Task: estimate the r2SCAN result for ScMgRuPd (P4mm, tetragonal).
Answer: computed energy band gap 0.0 eV

Task: estimate the HSE06 result for CaAlF6 (Fm-3m, cubic) (under uniaxial strain of +0.75% in the [111] direction).
Answer: computed energy band gap 0.0 eV

Q: What does r2SCAN+U give for LiNiRhO4 (Imma, orthorhombic)?
A: The computed energy band gap is 0.0 eV.

Task: estimate the r2SCAN result for Ba2Pt4InGa3 (P-4m2, tetragonal).
Answer: computed energy band gap 0.0 eV

Q: What does HSE06 give for B7N4P3 (I-4m2, tetragonal) (+3% strain along [100], no Poisson relaxation)?
A: The computed energy band gap is 1.4 eV.

Q: What does r2SCAN give for Li2Sr4Cd3P6 (Cmcm, orthorhombic)?
A: The computed energy band gap is 1.0 eV.

Task: estimate the HSE06 result for Sr8P5Br (I-4).
Answer: computed energy band gap 2.2 eV

Q: What does GW (G₀W₀@r2SCAN) give for the (010) surface of Ga2AlP2Sb (Cm) (4.0 Å film)?
A: The computed energy band gap is 3.2 eV.